DFT results

When a neutral Ta vacancy in TaRu3 (P-6m2) is calculated with r²SCAN, the change in net spin moment caused by a single vacancy is 0.00 μ_B.

When a neutral Ca vacancy (VCa) in CaPtZn<sub>2</sub> (#62) is calculated with r²SCAN, the change in net spin moment caused by a single vacancy is 0.00 μ_B.

We ran r²SCAN+D4 on a neutral Se vacancy in GaAl2Se3 (P-3c1) and found that its change in net spin moment caused by a single vacancy is 0.00 μ_B.

We ran r²SCAN on a neutral N vacancy (VN) in Hf<sub>5</sub>CN<sub>4</sub> (#166) and found that its change in net spin moment caused by a single vacancy is 0.00 μ_B.

We ran r²SCAN on a neutral Ga vacancy (VGa) in Ga<sub>2</sub>AlN<sub>3</sub> (#36) and found that its change in net spin moment caused by a single vacancy is 3 μ_B.

We ran r²SCAN on a neutral Pt vacancy in Ta3Ir2PtAl2Sb (I-4m2) and found that its change in net spin moment caused by a single vacancy is 0.00 μ_B.

We ran r²SCAN on a neutral Mg vacancy (Vac<sub>Mg</sub>) in Mg<sub>4</sub>VO<sub>5</sub> (#166) and found that its change in net spin moment caused by a single vacancy is 0.15 μ_B.